| Formula | Theory | Ec(GeI2) - Ec(ZrS3) [eV] |
|---|---|---|
| GeI2 on ZrS3 | r2SCAN+rVV10 with HSE06 band edges | 1.02 |